Q: What does r2SCAN+rVV10 give for Sn5Ge3O8 (P4mm)?
A: The conventional cell volume is 253.6 Å³ and the number of formula units Z is 1.

Task: estimate the WC result for AgRbSiCl$_{6}$ (P312).
Answer: conventional cell volume 259.9 Å³, number of atoms in the cell 9 and volume per atom 28.88 Å³

Task: estimate the SevenNet-l3i5 (machine-learned potential) result for PtCoSi$_{2}$ (Pmn2$_{1}$).
Answer: conventional cell volume (Z = 2) 108.1 Å³

Task: estimate the r²SCAN result for SnIn$_{2}$Co$_{2}$Sb (Cm).
Answer: conventional cell volume 231.9 Å³ and number of formula units Z 2

Q: What does PW91 give for AlScN$_{2}$ (R$\bar{3}$m)?
A: The conventional cell volume (hexagonal axes) is 119.7 Å³ and the number of formula units Z is 3.

Task: estimate the r²SCAN result for ZrTi2Cu2Zn2 (C2/m).
Answer: conventional cell volume (Z = 2) 215.3 Å³

Q: What does r²SCAN give for Y6NiIn2 (P-62m)?
A: The conventional cell volume is 249.8 Å³ and the number of formula units Z is 1.

Q: What does r²SCAN give for Ag$_{2}$MgSiS$_{4}$ (I$\bar{4}$2m)?
A: The conventional cell volume is 347.0 Å³ and the number of formula units Z is 2.

Q: What does GGA-PBEsol give for ZnAg$_{2}$BaSi (Imm2)?
A: The conventional cell volume is 218.0 Å³ and the number of formula units Z is 2.

Task: estimate the HSE06+D3 result for ordered ZrSe$_{1.5}$S$_{0.5}$ (Pm).
Answer: conventional cell volume 139.6 Å³ and number of atoms in the cell 6

Q: What does r2SCAN+rVV10 give for WNb$_{4}$Se$_{10}$ (R3m)?
A: The conventional cell volume (hexagonal axes, 45 atoms) is 993.1 Å³ and the volume per atom is 22.07 Å³.

Q: What does r²SCAN give for Cu$_{3}$Pt$_{4}$ (I4/mmm)?
A: The conventional cell volume (14 atoms) is 191.7 Å³.